First-principles data

Sr2CaRhO6 (P21/c) / r2SCAN / unit cell volume (20 atoms): 273.2 Å³
La2YRh9 (R-3m) / r2SCAN / unit-cell volume (hexagonal axes, Z = 3): 640.4 Å³